bcc Mo, -3% uniaxial strain parallel to [001] by PBEsol+DMFT => electronic specific-heat coefficient γ 1.593 mJ/(mol K²); vs measured: unstrained Mo (Im-3m): Sommerfeld coefficient = 1.83 mJ/(mol K²) (natural isotopic composition)
Pt5InP (P4/mmm) by DFT (r2SCAN) => energy above the convex hull 0.0 meV/atom, atomisation energy per atom 5.39 eV/atom, total density of states (TDOS) at EF 0.18 per eV per atom, bare electronic specific heat coefficient γ 2.94 mJ/(mol K²), mass per unit volume 16.88 g/cm^3, ΔHf (incl. SOC) -0.466 eV/atom
Y2CuSn6 (Cmmm) by DFT (r2SCAN) => energy above the convex hull 21 meV/atom, atomisation energy per atom 3.94 eV/atom, total density of states (TDOS) at EF 0.29 per eV per atom, bare electronic specific heat coefficient γ 6.03 mJ/(mol K²), mass per unit volume 7.12 g/cm^3, ΔHf (incl. SOC) -0.419 eV/atom
amorphous TiO₂–PbO (60 mol% TiO₂, 40 mol% PbO) by r2SCAN+rVV10 (remark: a learned potential made the glass) => lattice vibrational entropy at 300 K 2.84 k_B per atom, E_ZPE 62.9 meV/atom
SrMg4Ge3 (P4/mmm) by DFT (PBEsol) => lowest optical phonon frequency at Γ (imaginary shown as negative) 68.98 cm-1, average linear thermal expansion coefficient at 300 K 16.18 ppm/°C, Grüneisen constant γ at 300 K 1.435, isobaric heat capacity Cp at T = 300 K 192.00 J/(mol K), entropy at 298.15 K 266.72 J/(mol K)
Zr10RhSnSb4 (I422) by DFT (r2SCAN) => energy above the convex hull 24 meV/atom, atomisation energy per atom 5.48 eV/atom, total density of states (TDOS) at EF 0.72 per eV per atom, bare electronic specific heat coefficient γ 27.0 mJ/(mol K²), mass per unit volume 7.72 g/cm^3, ΔHf (incl. SOC) -0.747 eV/atom
CuAu6In2 (P42/mnm) by DFT (r2SCAN) => energy above the convex hull 23 meV/atom, atomisation energy per atom 3.36 eV/atom, total density of states (TDOS) at EF 0.24 per eV per atom, bare electronic specific heat coefficient γ 5.04 mJ/(mol K²), mass per unit volume 15.44 g/cm^3, ΔHf (incl. SOC) -0.121 eV/atom
Ca₂AgGe₂Si (Fmmm, no. 69) by DFT (r2SCAN) => energy above the convex hull 3 meV/atom, atomisation energy per atom 3.78 eV/atom, total density of states (TDOS) at EF 0.15 per eV per atom, bare electronic specific heat coefficient γ 2.16 mJ/(mol K²), mass per unit volume 4.48 g/cm^3
BaCu₃Rh₄O₁₂ (Im-3, no. 204) by r2SCAN+U => energy above the convex hull 56 meV/atom, total density of states (TDOS) at EF 0.33 per eV per atom, bare electronic specific heat coefficient γ 15.6 mJ/(mol K²), mass per unit volume 7.30 g/cm^3
Y4PtAl3 (Pmm2) by DFT (r2SCAN) => energy above the convex hull 38 meV/atom, atomisation energy per atom 4.80 eV/atom, total density of states (TDOS) at EF 0.61 per eV per atom, bare electronic specific heat coefficient γ 11.52 mJ/(mol K²), mass per unit volume 5.43 g/cm^3, ΔHf (incl. SOC) -0.679 eV/atom
VNi₃ (Pmmn, no. 59) by DFT (r2SCAN) => energy above the convex hull 6 meV/atom, atomisation energy per atom 4.88 eV/atom, total density of states (TDOS) at EF 0.79 per eV per atom, bare electronic specific heat coefficient γ 7.48 mJ/(mol K²), mass per unit volume 8.68 g/cm^3
Ca2SiS4 (Pnma) by DFT (r2SCAN) => Cv (T = 50 K) 33.6 J/(mol K), Cv (T = 100 K) 83.3 J/(mol K), Cv (T = 200 K) 133.7 J/(mol K), Cv (T = 298 K) 152.6 J/(mol K), Cv (T = 600 K) 168.7 J/(mol K), Cv (T = 1000 K) 172.2 J/(mol K)
Y₅CS₅ (C2/m, no. 12) by DFT (r2SCAN) => energy above the convex hull 19 meV/atom, atomisation energy per atom 5.99 eV/atom, total density of states (TDOS) at EF 0.19 per eV per atom, bare electronic specific heat coefficient γ 5.0 mJ/(mol K²), mass per unit volume 4.21 g/cm^3
Ni₁₀PbSiAs₂ (I4/mmm, no. 139) by PBEsol+DMFT => electronic specific-heat coefficient γ 32.00 mJ/(mol K²)
Sc4GeS2 (Cmcm) by DFT (r2SCAN) => energy above the convex hull 27 meV/atom, atomisation energy per atom 5.24 eV/atom, total density of states (TDOS) at EF 0.65 per eV per atom, bare electronic specific heat coefficient γ 10.78 mJ/(mol K²), mass per unit volume 3.87 g/cm^3
amorphous HfO₂–TiO₂ (54 mol% HfO₂, 46 mol% TiO₂) by r2SCAN+rVV10 (remark: a learned potential made the glass) => lattice vibrational entropy at 300 K 2.27 k_B per atom, E_ZPE 71.1 meV/atom